SevenNet-0 (machine-learned potential) predicts that VNbO4 [Pc] has a volume of the conventional unit cell of 140.4 Å³ and a number of atoms in the cell of 12. r²SCAN gives In2TeS2 [I4_1md] a conventional cell volume of 644.8 Å³ and a number of formula units Z of 4.